Simulation summary

crystal & functional & interface energy per unit area [J m-2] \\
\hline
SrSi–ZnO(000$\bar{1}$) interface & r²SCAN & -3.19 \\
NiSi–AlGaAs$_{2}$(001) interface & r²SCAN & 1.45 \\
HfB$_{2}$–ZnO(10$\bar{1}$0) interface & r²SCAN & -1.26 \\
AuZn–4H-SiC(0001) interface & r²SCAN & 1.58 \\
Ta5Si3 on Si(111), with segregated O & r²SCAN & 0.59 \\
Nb$_{5}$Si$_{3}$–AlN(10$\bar{1}$0) interface & r²SCAN & 2.62 \\
PtSi on InAlAs2(001) & r²SCAN & 0.70 \\
Zr$_{2}$Ga–Ge(110) interface & r²SCAN & -0.29 \\